DFT-r2SCAN predicts that CuNbO4 (P21/m) has a unit cell volume of 142.6 Å³ and a number of atoms in the cell of 12. DFT-PBE predicts that monoclinic AlGa3Sb3As (#8) has a unit cell volume of 459.7 Å³, a number of formula units Z of 2 and a volume per atom of 28.73 Å³. DFT-PBE gives GaP (R-3m) a unit cell volume (hexagonal axes, 12 atoms) of 251.9 Å³ and a volume per atom of 20.99 Å³. DFT-r2SCAN gives CuAuGe (Pnma) a unit cell volume (12 atoms) of 191.0 Å³. DFT-r2SCAN gives tetragonal Ti2Ag5 (#139) a unit cell volume of 240.9 Å³ and a number of formula units Z of 2. DFT-r2SCAN predicts that Hf2RuSi2 (P4/mbm) has a unit cell volume (Z = 2) of 161.7 Å³. SevenNet-l3i5 (machine-learned potential) gives hexagonal FeS (#187) (remark: not the ground state) a unit cell volume (Z = 1) of 24.75 Å³. rev-vdW-DF2 predicts that TiSnPt2S2Se6 (Cm) has a unit cell volume (Z = 2) of 540.2 Å³ and a volume per atom of 22.51 Å³.